TiNi2Al3 in P-3m1, (10-10) surface, 7.2 Å film by DFT-LDA (remark: doubtful: it includes the strain energy of another functional's geometry) → E_surf 1.48 J/m^2